| Crystal | Space group | Method | Elastic constant (C44) [GPa] | Elastic constant (C55) [GPa] | Elastic constant (C66) [GPa] |
|---|---|---|---|---|---|
| ScCuSb2S5 | Cmc2_1 | r2SCAN+rVV10 | 29.1 | 30.1 | 20.1 |